| Compound | Method | Remark | Result |
|---|---|---|---|
| Zn2SiO4(11-20) [R-3] on top of ZrO2(110) [Pca21] | r2SCAN+rVV10 | - | work of separation 1.67 J/m²; shortest distance across 1.99 Å; interface dipole 1.92 eV |
| TiRe(110) [Pm-3m] on top of Ni3B(011) [Pnma] | r2SCAN+rVV10 | - | work of separation 5.14 J/m²; shortest distance across 2.15 Å; contact potential -0.11 eV |
| Fd-3m LaRu2(110) on Fm-3m TiN(100) | r2SCAN+rVV10 | - | work of separation 2.82 J/m²; shortest distance across 1.99 Å; contact potential 0.88 eV |
| MgAl2C2(0001) [P-3m1] on top of ZnGa2O4(111) [Fd-3m] | r2SCAN+rVV10 | - | work of separation 2.23 J/m²; shortest distance across 1.90 Å; interface dipole 0.905 eV |
| Ni3B(011) [Pnma] on top of NdN(100) [Fm-3m] | r2SCAN+rVV10 | this method failed a lab check: work of separation | work of separation 2.58 J/m² |
| PtSi(100) [Pnma] on top of Nb2O5(100) [C2/c] | r2SCAN+rVV10 | this method failed a lab check: work of separation | work of separation 1.23 J/m² |
| CaMg2N2(10-11) [P-3m1] on top of ZnWO4(010) [P2/c] | r2SCAN+rVV10 | - | work of separation 1.03 J/m²; shortest distance across 1.97 Å; interface dipole -1.09 eV |
| TiN(100) [Fm-3m] on top of MgB2(10-11) [P6/mmm] | r2SCAN+rVV10 | - | work of separation 1.72 J/m²; shortest distance across 1.56 Å; contact potential -0.731 eV |
| K(110) on ScN(001) (rock salt structure) | r2SCAN+rVV10 | this method failed its lab check | work of separation 0.33 J/m²; work of adhesion (at most twice the metal's surface energy) 0.26 J/m²; contact angle 0 degrees |
| PbZrO3(001) [Pbam] on top of ZnSe(110) [F-43m] | r2SCAN+rVV10 | - | work of separation 0.697 J/m²; shortest distance across 2.02 Å; interface dipole -1.65 eV |
| GdNbO4(010) [C2/c] on top of Ta2O5(111) [C2/c] | r2SCAN+rVV10 | - | work of separation 1.28 J/m²; shortest distance across 2.05 Å; interface dipole -0.07 eV |
| CoB(110) [Pnma] on top of YGa2(10-11) [P6/mmm] | r2SCAN+rVV10 | - | work of separation 3.20 J/m²; shortest distance across 2.18 Å; contact potential 1.04 eV |